First-principles data

When Mn₂TiTcO₆ [R3̄] is calculated with r2SCAN+U, the density is 5.25 g/cm³ and the energy above competing phases is -2 meV/atom. When Tl₂InBr₃ [Amm2] is calculated with r2SCAN+rVV10, the density is 6.54 g/cm³ and the cohesive energy is 2.84 eV/atom. We ran DFT-PBEsol on W₃Ti₂ [I4/mmm] and found that its density is 13.60 g/cm³, its mean distance to the nearest neighbour is 2.701 Å, its lattice constant a is 3.149 Å, its lattice constant c is 15.94 Å and its mean distance from the Ti site to its 8 nearest neighbours is 2.772 Å. We ran DFT-r2SCAN on LaIrC₂ [Amm2] and found that its density is 9.70 g/cm³, its cohesive energy is 6.96 eV/atom and its states at Fermi level is 0.17 per eV per atom. We ran r2SCAN+rVV10 on MnPd₂Bi [Fm3̄m] and found that its density is 11.27 g/cm³, its energy above competing phases is 125 meV/atom, its cohesive energy is 4.02 eV/atom and its states at Fermi level is 0.37 per eV per atom. We ran r2SCAN+rVV10 on RbVCl₃ [P6₃/mmc] and found that its density is 3.25 g/cm³, its energy above competing phases is -46 meV/atom and its cohesive energy is 3.99 eV/atom. We ran r2SCAN+U on FeReO₅ [Cmc2₁] and found that its density is 4.46 g/cm³. When Al2TaO5F [C2/m] is calculated with r2SCAN+D4, the density is 5.60 g/cm³ and the energy above competing phases is 65 meV/atom.